crystal  symmetry  functional  result  experiment
intermetallic Pt3Cu4  R-3, No. 148  r2SCAN  E_hull 40 meV/atom; cohesive energy 4.80 eV per atom; electronic density of states at the Fermi level N(EF) 0.59 per eV per atom; bare Sommerfeld coefficient 9.73 mJ/(mol K²); mass density 15.16 g/cm³; formation enthalpy with spin-orbit coupling -0.126 eV per atom  -
Al2Ti4CN  P-3m1, No. 164  r2SCAN  E_hull 4 meV/atom; cohesive energy 5.83 eV per atom; electronic density of states at the Fermi level N(EF) 0.51 per eV per atom; bare Sommerfeld coefficient 9.68 mJ/(mol K²); mass density 4.19 g/cm³  Ti2AlC0.5N0.5 (alloy, 211 MAX phase, P63/mmc): density = 4.2 g/cm³; Ti2AlC0.5N0.5 (alloy, MAX phase, P63/mmc): Sommerfeld coefficient = 6 mJ/(mol K²) (low-temperature heat capacity)
Cu15InAl4  P4/mmm  r2SCAN  E_hull 24 meV/atom; cohesive energy 3.90 eV per atom; electronic density of states at the Fermi level N(EF) 0.24 per eV per atom; bare Sommerfeld coefficient 11.2 mJ/(mol K²); mass density 7.86 g/cm³  -
RuRh7  Fm-3m  r2SCAN  E_hull 23 meV/atom; cohesive energy 5.53 eV per atom; electronic density of states at the Fermi level N(EF) 1.26 per eV per atom; bare Sommerfeld coefficient 23.76 mJ/(mol K²); mass density 12.46 g/cm³  -
scandium rhodium silicide (Sc3Rh2Si2)  Pbcm, No. 57  r2SCAN  E_hull 57 meV/atom; cohesive energy 5.63 eV per atom; electronic density of states at the Fermi level N(EF) 0.61 per eV per atom; bare Sommerfeld coefficient 10.01 mJ/(mol K²); mass density 5.36 g/cm³  -
BaLaSb  I4/mmm  r2SCAN+rVV10  E_hull 24 meV/atom; cohesive energy 4.17 eV per atom; electronic density of states at the Fermi level N(EF) 0.93 per eV per atom; bare Sommerfeld coefficient 6.57 mJ/(mol K²); mass density 5.81 g/cm³; formation enthalpy with spin-orbit coupling -1.087 eV per atom  -
spinel Cr2CuTe4  -  r2SCAN+rVV10  E_hull 0.0 meV/atom; cohesive energy 3.48 eV per atom; electronic density of states at the Fermi level N(EF) 0.33 per eV per atom; bare Sommerfeld coefficient 5.46 mJ/(mol K²); mass density 6.51 g/cm³; formation enthalpy with spin-orbit coupling -0.390 eV per atom  density = 6.67 g/cm³ (spinel)
V2CoPd6  Fmmm  r2SCAN  E_hull 23 meV/atom; cohesive energy 4.52 eV per atom; electronic density of states at the Fermi level N(EF) 0.67 per eV per atom; bare Sommerfeld coefficient 14.22 mJ/(mol K²); mass density 10.36 g/cm³  -
yttrium palladium germanide (YPd5Ge2)  Immm, No. 71  r2SCAN  E_hull 58 meV/atom; cohesive energy 4.72 eV per atom; electronic density of states at the Fermi level N(EF) 0.42 per eV per atom; bare Sommerfeld coefficient 7.84 mJ/(mol K²); mass density 9.34 g/cm³  -
hafnium cobalt boride (Hf2Co5B4)  Fmmm, No. 69  r2SCAN  E_hull 111 meV/atom; cohesive energy 6.03 eV per atom; electronic density of states at the Fermi level N(EF) 0.45 per eV per atom; bare Sommerfeld coefficient 11.8 mJ/(mol K²); mass density 10.2 g/cm³; formation enthalpy with spin-orbit coupling -0.473 eV per atom  -
intermetallic V6RuIr5  P2/m, No. 10  r2SCAN  E_hull 60 meV/atom; cohesive energy 6.33 eV per atom; electronic density of states at the Fermi level N(EF) 0.81 per eV per atom; bare Sommerfeld coefficient 22.9 mJ/(mol K²); mass density 13.8 g/cm³; formation enthalpy with spin-orbit coupling -0.501 eV per atom  -
intermetallic TaCoNi2  Pmmn, No. 59  r2SCAN  E_hull 4 meV/atom; cohesive energy 5.76 eV per atom; electronic density of states at the Fermi level N(EF) 0.39 per eV per atom; bare Sommerfeld coefficient 3.72 mJ/(mol K²); mass density 12.29 g/cm³; formation enthalpy with spin-orbit coupling -0.268 eV per atom  -